Compound & Symmetry & Theory & Result \\
\hline
rhombohedral Sr$_{2}$YbPaO$_{6}$ & R$\bar{3}$m, No. 166 & DFT (r2SCAN) & hole effective mass in the ab plane 3.6 m0; hole eff. mass (c direction) 3.6 m0 \\
monoclinic TbErNCl$_{3}$ & C2/m, No. 12 & r2SCAN+rVV10 & effective hole mass parallel to b 0.78 m0 \\
monoclinic Cs$_{2}$CrH$_{4}$F$_{10}$ & P2$_{1}$/c, No. 14 & r2SCAN+U & hole effective mass at 13° from the c axis 46 m0 \\
orthorhombic Li$_{2}$Se$_{2}$O$_{7}$ & Pnma, No. 62 & DFT (r2SCAN) & effective hole mass parallel to b 3.6 m0; hole eff. mass (c direction) 17 m0; effective hole mass parallel to a 21 m0 \\
triclinic C$_{16}$H$_{16}$N$_{4}$O$_{4}$ & P$\bar{1}$, No. 2 & r2SCAN+rVV10 & hole mass 13° off [11$\bar{1}$] 3.6 m0; hole mass 17° off [101] 4.8 m0; hole mass 19° off [1$\bar{1}$$\bar{1}$] 26 m0 \\
monoclinic Bi$_{2}$ScCrO$_{6}$ & P2$_{1}$/c, No. 14 & r2SCAN+U & effective hole mass parallel to b 1.4 m0; m$_{h}$* (17° from c*) 1.9 m0; hole eff. mass (17° from a) 2.5 m0 \\
C15H15MnN4O5 & P-1 & r2SCAN+rVV10 & hole mass 14° off [101] 30 m0; hole mass 18° off [011] 42 m0 \\
KVSe2 & R-3m & DFT (r2SCAN) & hole effective mass in the ab plane 1.8 m0; hole eff. mass (c direction) 4.6 m0 \\
rhombohedral TlMg$_{4}$Mn$_{6}$O$_{15}$ & R32, No. 155 & r2SCAN+U & hole effective mass in the ab plane 0.98 m0; hole eff. mass (c direction) 0.86 m0 \\
monoclinic SrAgGe$_{2}$O$_{6}$ & C2/c, No. 15 & DFT (r2SCAN) & effective hole mass parallel to b 4.8 m0; hole eff. mass (10° from a) 5.2 m0; m$_{h}$* (10° from c*) 20 m0 \\
Cd2Ge7O16 & P-4b2 & DFT (r2SCAN) & hole effective mass in the ab plane 22 m0; hole eff. mass (c direction) 7.3 m0 \\
triclinic RbFe$_{2}$AuBr$_{8}$ & P$\bar{1}$, No. 2 & r2SCAN+U+rVV10 & hole effective mass m$_{h}$* at 14° from the b* axis 4.4 m0; hole eff. mass (11° from a) 14 m0; m$_{h}$* (3° from c*) 48 m0 \\